Q: What does r2SCAN give for Zn2OS in I-42d, No. 122?
A: The conventional cell volume (Z = 4) is 243.4 Å³.